Calculated properties

- tetragonal Mn2Mg2CsAs3 (P4mm), double counting: following, kelvin: 600: PBEsol+DMFT at 600 K magnetic ions' share of the states at the poorer edge of the gap by DMFT, taken as 0 if there is no gap or a wide band sets it 10 %
- Sr3Ti2PbO9 (P4/mmm): revPBE+U hole mass (harmonic mean over directions) 0.545 m_e
- orthorhombic Li5Sb4 (Immm): r²SCAN+rVV10 density 4.66 g/cm³, energy above competing phases 55 meV/atom, cohesive energy 2.64 eV/atom, states at Fermi level 0.21 per eV per atom
- rhombohedral MgCaNa2F6 (R3): r²SCAN0 volume 12.8 Å³ per atom
- TiPtSi2 (Pm), Ag substituting for Pt (site 2 of 4), 1 in 8: PBEsol substitution energy 1.73 eV
- cubic HgSiO2 (Fd-3m): r²SCAN volume 13.5 Å³ per atom
- trigonal Zn2SSe (P3m1), biaxial ε_∥ = -0.8%, (0001) plane: Stillinger-Weber (force field) energy relative to the unstrained cell 1.174 meV/atom, mean in-plane stress, positive in tension -1.127 GPa
- trigonal K3Nb3O12B2 (P31m): HSE06 computed least direct gap 3.97 eV